* cordierite (Mg$_{2}$Al$_{4}$Si$_{5}$O$_{18}$): r2SCAN meta-GGA highest polar LO phonon frequency 1240 cm-1
* Na$_{3}$Ca$_{3}$AlP$_{4}$ in P6$_{3}$mc, hexagonal: r2SCAN meta-GGA highest polar LO phonon frequency 435 cm-1
* C4H8BNaO4 in C2/c: r²SCAN and r²SCAN+rVV10 highest polar LO phonon frequency 3077 cm-1
* IrP2O7 in P-1: r²SCAN and HSE06 highest polar LO phonon frequency 1233 cm-1
* barite-type cesium perchlorate: r2SCAN meta-GGA highest polar LO phonon frequency 1184 cm-1
* CaBi$_{2}$MnO$_{6}$ in R3, rhombohedral: r²SCAN+U and HSE06 highest polar LO phonon frequency 666 cm-1
* gold(I) chloride in I4$_{1}$/amd, tetragonal: r²SCAN and r²SCAN+rVV10 highest polar LO phonon frequency 327 cm-1
* Sr$_{2}$WN$_{3}$ in P$\bar{1}$, triclinic: r2SCAN meta-GGA highest polar LO phonon frequency 912 cm-1
* FeSnF$_{6}$ in P$\bar{1}$, triclinic: r²SCAN+U and HSE06 highest polar LO phonon frequency 640 cm-1
* Ba$_{2}$Zn$_{2}$As$_{2}$O in C2/m, monoclinic: r2SCAN meta-GGA highest polar LO phonon frequency 460 cm-1
* La$_{3}$Sc$_{5}$O$_{12}$ in Ia$\bar{3}$d, cubic: r2SCAN meta-GGA highest polar LO phonon frequency 701 cm-1
* changoite (Na$_{2}$Zn(SO$_{4}$)$_{2}$·4H$_{2}$O): r2SCAN meta-GGA highest polar LO phonon frequency 3540 cm-1